Simulation summary

## NaBa2VO6 in I4/mcm, No. 140
r2SCAN meta-GGA results
volume of the unit cell: 646.4 Å³
number of formula units Z: 4

## SnTiZr2 in P4/mmm, No. 123
SevenNet-l3i5 (machine-learned potential) results
volume of the unit cell (Z = 1): 84.35 Å³